Compound; Symmetry; Case; expt.; Theory; Remark; Result
ZnIr2Ge; Fm-3m; cell parameters taken from Ni2ZnGe; -; HSEsol; -; "density of states within about 0.2 eV of the Fermi energy 0.186 states/eV per atom; ⟨vF⟩ 5.961 10⁵ m/s"
V2Mo; Fmmm; -; -; HISS; -; "density of states within about 0.2 eV of the Fermi energy 0.811 states/eV per atom; ⟨vF⟩ 5.402 10⁵ m/s"
MnP-type SnPd; -; uniaxial [010] strain of -1.6%; -; GGA-PBEsol; -; density of states within about 0.2 eV of the Fermi energy 0.238 states/eV per atom
InMg3Ni2Rh2; Fmmm; -; -; optB88-vdW; -; density of states within about 0.2 eV of the Fermi energy 0.250 states/eV per atom
La2ScTe2S2; I4/mmm; (100) surface, 4.8 Å film; -; GGA-PBEsol; -; density of states within about 0.2 eV of the Fermi energy 0.863 states/eV per atom
BaLaCu2Bi2; P-3m1; -; -; revTPSS; -; density of states within about 0.2 eV of the Fermi energy 0.570 states/eV per atom
CaAg2; P6/mmm; -; -; r²SCAN; -; "density of states within about 0.2 eV of the Fermi energy 0.351 states/eV per atom; ⟨vF⟩ 8.592 10⁵ m/s; Hill-averaged shear modulus GH 17.15 GPa; modulus of elasticity (Hill average) 45.96 GPa; elastic tensor component C11 95.99 GPa; elastic tensor component C12 66.00 GPa"
CuPd; R-3m; under 6 GPa pressure; -; BLYP; -; "density of states within about 0.2 eV of the Fermi energy 0.488 states/eV per atom; ⟨vF⟩ 6.003 10⁵ m/s"
Re4Ta3Si; Pmmm; -; -; GGA-PBEsol; -; density of states within about 0.2 eV of the Fermi energy 0.517 states/eV per atom
hexagonal zirconium(II) oxide; -; +1.5% (0001) biaxial strain; -; TPSS; -; density of states within about 0.2 eV of the Fermi energy 0.062 states/eV per atom
scandium disilicide; P6/mmm; cell parameters taken from YSi2; -; GGA-PBEsol; -; "density of states within about 0.2 eV of the Fermi energy 0.665 states/eV per atom; ⟨vF⟩ 5.771 10⁵ m/s"
Mo5V3; P4/mmm; -; -; optB88-vdW; doubtful: the average over energy may be far from the value at the Fermi level itself, and can even change the other way; density of states within about 0.2 eV of the Fermi energy 0.574 states/eV per atom
InSc2S; R-3m; +3% [1-100] uniaxial strain, lateral dimensions fixed; -; GGA-PBEsol; -; "density of states within about 0.2 eV of the Fermi energy 0.502 states/eV per atom; ⟨vF⟩ 3.960 10⁵ m/s; E_strain 7.609 meV atom⁻¹; uniaxial tensile stress (negative in compression) 3.844 GPa"
MgY; Pm-3m; on the lattice of MgLa; unstrained MgY (Pm-3m): shear modulus = 26.8 GPa (Voigt average from measured stiffnesses), C11 = 53.3 GPa, C12 = 36.4 GPa; DFT-LDA; -; "density of states within about 0.2 eV of the Fermi energy 1.349 states/eV per atom; ⟨vF⟩ 2.753 10⁵ m/s; Hill-averaged shear modulus GH 17.06 GPa; modulus of elasticity (Hill average) 42.97 GPa; elastic tensor component C11 38.26 GPa; elastic tensor component C12 25.58 GPa"
ordered ZnSe0.8Te0.2; C2/m; -; -; GGA-PBEsol; -; density of states within about 0.2 eV of the Fermi energy 0.237 states/eV per atom
Pt4Sr2Si3; I-4m2; -; -; r²SCAN; -; density of states within about 0.2 eV of the Fermi energy 0.552 states/eV per atom
Mo3Nb2Ti; P4/mmm; (110) facet, film thickness 9.0 Å; -; GGA-PBEsol; -; density of states within about 0.2 eV of the Fermi energy 1.041 states/eV per atom
Sn4Rh4CaSr; Cmmm; uniaxial [001] strain of -1.5%; -; TM; -; density of states within about 0.2 eV of the Fermi energy 0.397 states/eV per atom
WNb; Cmmm; -; -; HSE; -; "density of states within about 0.2 eV of the Fermi energy 0.606 states/eV per atom; ⟨vF⟩ 7.953 10⁵ m/s"
Zr2CN; Pmma; -; -; GGA-PBEsol; -; density of states within about 0.2 eV of the Fermi energy 0.383 states/eV per atom
BaAu2BAs; I4mm; on the lattice of BaIr2BAs; -; r²SCAN; -; "density of states within about 0.2 eV of the Fermi energy 0.484 states/eV per atom; Drude plasma energy ħω_p averaged over directions 4.081 eV; ab-plane unscreened plasma frequency 4.488 eV; c-axis Drude plasma frequency 3.108 eV; mean ρ0 × λ over crystal directions 15.10 10⁻¹⁶ Ω m²; in-plane ρλ product 13.11 10⁻¹⁶ Ω m²"
PuSrO4; R-3m; (11-20) facet, film thickness 5.8 Å; -; PBEsol+SOC; doubtful: differences from other cells or methods may come from unequal k-meshes, smearings or other settings; "density of states within about 0.2 eV of the Fermi energy 0.605 states/eV per atom; highest spin moment of any atom 2.838 μ_B; largest orbital moment magnitude on any atom 1.785 μ_B"
Hf3N2; R-3c; -; -; DFT-LDA; -; density of states within about 0.2 eV of the Fermi energy 0.388 states/eV per atom
Al3WHf2; R-3m; uniaxial [0001] strain of +1.5%; -; LDA (VWN); -; density of states within about 0.2 eV of the Fermi energy 0.676 states/eV per atom
Ti2VMo2; R-3m; at 4 GPa; -; DFT-LDA; -; density of states within about 0.2 eV of the Fermi energy 1.266 states/eV per atom
Ga2Mg; R32; -; -; vdW-DF-cx; -; density of states within about 0.2 eV of the Fermi energy 0.344 states/eV per atom
PtFe4Ni3; C2; +3% uniaxial strain along [100]; -; GGA-PBEsol; -; "density of states within about 0.2 eV of the Fermi energy 0.973 states/eV per atom; degree of spin polarisation around EF -55.35 %; highest spin moment of any atom 2.700 μ_B; E_strain 7.822 meV atom⁻¹; uniaxial tensile stress (negative in compression) 6.719 GPa"
ScCuSi; P63/mmc; -0.8% biaxial strain in the (0001) plane; -; HSE; -; "density of states within about 0.2 eV of the Fermi energy 0.268 states/eV per atom; E_strain 1.580 meV atom⁻¹; average in-plane stress (tensile positive) -2.011 GPa"
Al3Pt2; P-3m1; -; -; r²SCAN; -; density of states within about 0.2 eV of the Fermi energy 0.165 states/eV per atom
Sc5HfN6; C2/m; (010) surface, 4.7 Å film; -; HSE; -; density of states within about 0.2 eV of the Fermi energy 0.165 states/eV per atom
Cu5RhPt2; I4/mmm; -; -; vdW-DF-cx; -; density of states within about 0.2 eV of the Fermi energy 0.866 states/eV per atom
Ga2Ag7Au2; C2/m; (010) facet, film thickness 8.0 Å; -; GGA-PBEsol; doubtful; density of states within about 0.2 eV of the Fermi energy 0.355 states/eV per atom